First-principles data

compound, space group, functional, result
SrVO3(OH), "P1, triclinic", DFT-r2SCAN, electron self-trapping energy 1.50 eV; depth of the self-trapped electron's level 2.93 eV; depth of the level of an electron self-trapped on V 2.93 eV
CsLiWO4, I-4, DFT-r2SCAN, electron self-trapping energy 1.05 eV; depth of the self-trapped electron's level 2.77 eV; depth of the level of an electron self-trapped on W 2.77 eV
lithium cesium molybdate, "I-4, tetragonal", DFT-r2SCAN, electron self-trapping energy 0.99 eV; depth of the self-trapped electron's level 2.21 eV; depth of the level of an electron self-trapped on Mo 2.21 eV
cesium aluminum tungstate, "P-3m1, trigonal", DFT-r2SCAN, electron self-trapping energy 1.04 eV; depth of the self-trapped electron's level 2.48 eV; depth of the level of an electron self-trapped on W 2.48 eV